Computed values

Y7Au2Te2 in Imm2 / r2SCAN meta-GGA / average partial charge on yttrium by Bader partitioning: 1.34 e / average partial charge on gold by Bader partitioning: -2.94 e / average partial charge on tellurium by Bader partitioning: -1.74 e
CuMg5O6(10-1) surface in C2/m, outermost layer O, subsurface CuMg5O4, from the bulk band edges / HSE06 hybrid DFT / E_vac − E_CBM: 2.13 eV
HfTiAg4 in P4/mmm / r2SCAN meta-GGA / unscreened plasma frequency: 2.82 eV / Fermi-surface rms average of vF: 3.92 ×10⁵ m/s / ρλ: 26.1 ×10⁻¹⁶ Ω m² / lowest plasma frequency ωp: 2.10 eV / highest plasma frequency ωp in any direction: 3.11 eV / ρ0λ along the best axis: 21.3 ×10⁻¹⁶ Ω m²
AgScGeS3 in Cmcm / r2SCAN meta-GGA / volume: 21.1 A^3/atom
LaMg3Al2 in Immm / r2SCAN meta-GGA / average QTAIM atomic volume of La: 26.2 Å³ / average QTAIM atomic volume of Mg: 9.8 Å³
Ta4WMn(110) surface in P4/mmm, outermost layer Ta4WMn, subsurface Ta4WMn / r2SCAN meta-GGA / direction-averaged surface stress (tensile positive): 3.7 N/m
Sr2PtZn in P2_1/m / r2SCAN meta-GGA / DOS at EF with SOC: 0.56 per eV per atom
Li2B2S5 in Cmcm / r2SCAN meta-GGA / hole Fröhlich parameter αh: 2.74 / Eb (hole polaron): 129 meV / polaron-renormalized hole effective mass: 4.9 m_0 / average ħω_LO: 45 meV